DFT results

Compound	Space group	Theory	Remark	TO phonon frequency at Γ [1/cm]
xenotime HoPO4	-	r2SCAN	the highest polar mode's	1058
scheelite-type CaMoO4	I41/a	PBE+D3	the highest polar mode's	781